Calculations on HfPdCu (I4mm) with r2SCAN yield an E_above_hull of 0.0 meV/atom, a cohesive energy per atom of 5.33 eV/atom, a N(E_F) of 0.36 per eV per atom, a bare Sommerfeld coefficient of 2.55 mJ/(mol K²), a ρ_calc of 12.13 g/cm3 and a DFT+SOC formation energy of -0.544 eV/atom.

With PET-OMAD-S (machine-learned potential), we obtain for Cu2InScO4 (C2/m) a lowest q = 0 optical phonon frequency ν_opt (minus sign if imaginary) of 98.79 cm-1, a linear CTE α_avg (300 K) of 1.991 ppm/K, a Grüneisen parameter at 300 K of 0.305, an isobaric heat capacity C_p at T = 300 K of 160.64 J/(mol K) and a S(298.15 K) of 191.76 J/(mol K).

Calculations on LaPtSi2 (Cmcm) with r2SCAN yield a S_vib at 50 K of 12.0 J/(mol K), a S_vib at 100 K of 40.4 J/(mol K), a S_vib at 200 K of 89.6 J/(mol K), a S_vib at 298 K of 124.4 J/(mol K), a S_vib at 600 K of 191.2 J/(mol K) and a S_vib at 1000 K of 241.2 J/(mol K).

Calculations on WC-type MoN (P-6m2) with PBEsol+DMFT yield a γ_el of 3.012 mJ/(mol K²).

With PBEsol+DMFT, we obtain for a (001) film of Nb8Pd (~14 Å thick ({110} of the parent cubic lattice)) a γ_el of 26.109 mJ/(mol K²).

With r2SCAN, we obtain for CaPt4Zn8 (I4/mmm) an E_above_hull of 37 meV/atom, a cohesive energy per atom of 3.37 eV/atom, a N(E_F) of 0.33 per eV per atom, a bare Sommerfeld coefficient of 10.3 mJ/(mol K²), a ρ_calc of 10.78 g/cm3 and a DFT+SOC formation energy of -0.535 eV/atom.

Calculations on the (110) surface of Y3Co2Ni (P4/mmm) (4.7 Å film) with PBEsol+DMFT yield a γ_el of 35.700 mJ/(mol K²).

With r2SCAN+rVV10, we obtain for Mg2ZnBi2 (Ibam) an E_above_hull of 57 meV/atom, a cohesive energy per atom of 2.23 eV/atom, a N(E_F) of 0.16 per eV per atom, a bare Sommerfeld coefficient of 1.85 mJ/(mol K²), a ρ_calc of 7.06 g/cm3 and a DFT+SOC formation energy of -0.127 eV/atom.

Calculations on TaTiCo2 (P4/mmm) with PBEsol+DMFT yield a γ_el of 20.668 mJ/(mol K²).

With r2SCAN+U, we obtain for orthorhombic FeAlO3 a C_V,m at 50 K of 5.5 J/(mol K), a C_V,m at 100 K of 25.0 J/(mol K), a C_V,m at 200 K of 63.5 J/(mol K), a C_V,m at 298 K of 87.0 J/(mol K), a C_V,m at 600 K of 112.5 J/(mol K) and a C_V,m at 1000 K of 120.0 J/(mol K).

With r2SCAN, we obtain for Y2Pt5Cu5 (Pmmm) an E_above_hull of 36 meV/atom, a cohesive energy per atom of 5.30 eV/atom, a N(E_F) of 0.39 per eV per atom, a bare Sommerfeld coefficient of 11.0 mJ/(mol K²), a ρ_calc of 12.52 g/cm3 and a DFT+SOC formation energy of -0.615 eV/atom.

With r2SCAN, we obtain for Sc2IrAg (Fm-3m) a lowest q = 0 optical phonon frequency ν_opt (minus sign if imaginary) of 91.25 cm-1, a linear CTE α_avg (300 K) of 10.78 ppm/K, a Grüneisen parameter at 300 K of 1.923, an isobaric heat capacity C_p at T = 300 K of 98.08 J/(mol K) and a S(298.15 K) of 148.80 J/(mol K).

With PBEsol+DMFT, we obtain for Co4Cu (I4/m) a γ_el of 90.60 mJ/(mol K²).

Calculations on Fe3CoSi4 (R3) (under biaxial strain of +1.2% in the (0001) plane) with PBEsol+DMFT yield a γ_el of 40.736 mJ/(mol K²).

With PBEsol+DMFT, we obtain for an Y2RuF2(100) slab (I4/mmm) (slab thickness = 5.2 Å) a γ_el of 5.820 mJ/(mol K²).

Calculations on K3Fe2Cl8 (P-1) with r2SCAN+U+rVV10 yield an E_above_hull of 45 meV/atom, a N(E_F) of 0.74 per eV per atom, a bare Sommerfeld coefficient of 22.6 mJ/(mol K²) and a ρ_calc of 2.34 g/cm3.